gallium selenate (space group No. 148)
functional: HSE
unit cell volume (hexagonal axes, Z = 6): 1410 Å³

InPd2Pt3 (space group No. 70)
functional: GGA-PBEsol
unit cell volume (Z = 8): 742.0 Å³